{"compound": "Sr3HfTi2O9", "space_group": "P4/mmm", "method": "PBE", "volume of the conventional unit cell (15 atoms) [Å³]": 194.1}
{"compound": "AgAl", "space_group": "R3̄m", "method": "EAM (force field)", "volume of the conventional unit cell (hexagonal axes) [Å³]": 200.6, "number of atoms in the cell": 12}